Calculated properties

Within r2SCAN, GeMoO4 (space group No. 14) is found to have a unit cell volume of 241.0 Å³, a number of formula units Z of 4 and a volume per atom of 10.04 Å³. Ba2Au7Bi (space group P-4m2) was studied in r2SCAN, where its unit cell volume (Z = 1) equals 252.6 Å³. Within vdW-DF-cx, chromium sulfur bromide (CrSBr) (space group No. 59) is found to have a unit cell volume of 128.5 Å³ and a number of formula units Z of 2. Within r2SCAN, Hg2Pb3SSe4 (space group R3m) is found to have a unit cell volume (hexagonal axes, Z = 3) of 1022 Å³. TaHf3Se8 (space group No. 10) was studied in r²SCAN+D3(BJ), where its unit cell volume equals 291.3 Å³ and its number of formula units Z equals 1. Within r2SCAN, Ni5FeGe3 (space group No. 62) is found to have a unit cell volume (36 atoms) of 421.6 Å³. Within r2SCAN, Sn4Pt4La3 (space group No. 71) is found to have a unit cell volume (22 atoms) of 510.4 Å³. ordered HgS0.25Se0.5Te0.25 (space group No. 160) was studied in Stillinger-Weber (force field), where its unit cell volume (hexagonal axes, 24 atoms) equals 685.8 Å³ and its volume per atom equals 28.57 Å³. La2CaSe4 (space group No. 122) was studied in r2SCAN, where its unit cell volume equals 744.1 Å³ and its number of atoms in the cell equals 28. high tridymite (silicon dioxide) was studied in PBEsol, where its unit cell volume (Z = 4) equals 208.7 Å³ and its volume per atom equals 17.39 Å³. Li2Ni5H7 (space group C2/m) was studied in r2SCAN, where its unit cell volume (Z = 2) equals 177.2 Å³ and its volume per atom equals 6.330 Å³. Within PBEsol, SnSi2 (space group No. 12) is found to have a unit cell volume (12 atoms) of 290.9 Å³. Within PBEsol, ordered FrK2I2Br0.5Cl0.5 (space group No. 8) is found to have a unit cell volume (24 atoms) of 1057 Å³. Within MACE-MPA-0 (machine-learned potential), yttrium tantalate (YTaO4) (space group No. 4) is found to have a unit cell volume (12 atoms) of 147.6 Å³. Within r²SCAN+D3(BJ)-ATM, V3AsN (space group No. 63) is found to have a unit cell volume (20 atoms) of 234.4 Å³. Within PBEsol, Sr3AsBi (space group Pm-3m) is found to have a unit cell volume (Z = 1) of 194.9 Å³.